monoclinic Ta₂Ru₂PtCo₃ (C2/m) by r²SCAN+SOC => cell volume 214.4 Å³, number of formula units Z 2, volume per atom 13.40 Å³
hexagonal CaHgO₂ (P6₃/mmc) by GGA-PBEsol => unit cell volume (Z = 2) 135.9 Å³, volume per atom 16.99 Å³
MnGeCl6 (R3) by rev-vdW-DF2 => unit cell volume (hexagonal axes) 565.3 Å³, number of atoms in the cell 24, volume per atom 23.55 Å³
hexagonal Ba₃VIr₂O₉ (P6₃/mmc) by PBE+U => unit cell volume 407.7 Å³, number of atoms in the cell 30